DFT results

compound  symmetry  case  method  result
CsAgIrF6  C2  -  r²SCAN  first-neighbor distance r(Ir–F) 1.93 angstrom; first-neighbor distance r(Ag–F) 2.40 angstrom; first-neighbor distance r(Cs–F) 2.97 angstrom
AlEu3Na3P4  P63mc  -  r²SCAN  magnitude of e²qQ/h at the Eu site 162 MHz; highest zero-field quadrupole resonance frequency of the Eu nuclei 45.1 MHz; zz component of the Al electric-field-gradient tensor in its principal axis system 0.98 ×10²¹ V/m²; quadrupole asymmetry parameter for aluminum 0.00; magnitude of e²qQ/h at the Al site 3.47 MHz; highest zero-field quadrupole resonance frequency of the Al nuclei 1.04 MHz
lithium barium phosphate  P31c  -  r2SCAN shifted to the HSE06 gap  n⊥c (λ = 589 nm) 1.64; index of refraction along c at a wavelength of 589 nm 1.66
Cs2Ge3O9Sn  P63/m  evaluated at temperature T = 300 K  r²SCAN  phonon thermal conductivity 1.8 W/(m K); lattice thermal conductivity without isotope scattering 1.9 W/(m K); lattice thermal conductivity at a grain size of 100 nm 1.5 W/(m K); phononic thermal diffusivity 0.94 mm²/s; ρc_v 1.95 MJ/(m³ K); heat-capacity-weighted phonon–phonon linewidth in per cent of frequency 3.3
Cu3NbSSe3  R3m  -  r2SCAN + SOC  intrinsic carrier conc. (T = 900 K) 1.9e+16 per cm³
cubic MgAg(110)/cubic SiGe(110) junction  -  -  r2SCAN+rVV10  d_min (film–substrate) 2.57 angstrom; interface dipole potential -0.74 eV
Cl6In3KTl2  C2/m  -  r2SCAN+rVV10  formation energy -1.23 eV per atom
Mg3NiPt2  Cmmm  -  r²SCAN  density of states at the Fermi energy including spin-orbit interaction 0.24 per eV per atom; cohesive energy including spin-orbit coupling 3.95 eV per atom